Calculated properties

compound, symmetry, method, result
Ca2Ni7P4, Pmn21, r2SCAN, Ca 3d PDOS at EF (states/eV/Ca atom) 0.28; Ni 3d PDOS at EF (states/eV/Ni atom) 0.65; P 3p PDOS at EF (states/eV/P atom) 0.38
MgNi₂P₂, No. 139, r2SCAN, Ni 3d PDOS at EF (states/eV/Ni atom) 0.54; P 3p PDOS at EF (states/eV/P atom) 0.34
La₆Si₂SbTe₃, No. 12, r2SCAN+rVV10, Te 5p PDOS at EF (states/eV/Te atom) 0.045
TiNb₂AlB₈, No. 191, r2SCAN, Ti 3d PDOS at EF (states/eV/Ti atom) 0.59; Nb 4d PDOS at EF (states/eV/Nb atom) 0.62; Al 3p PDOS at EF (states/eV/Al atom) 0.023; B 2p PDOS at EF (states/eV/B atom) 0.071
Y₂Pt₃CuSi₄, No. 115, r2SCAN, Y 4d PDOS at EF (states/eV/Y atom) 0.54; Pt 5d PDOS at EF (states/eV/Pt atom) 0.20; Cu 3d PDOS at EF (states/eV/Cu atom) 0.12; Si 3p PDOS at EF (states/eV/Si atom) 0.29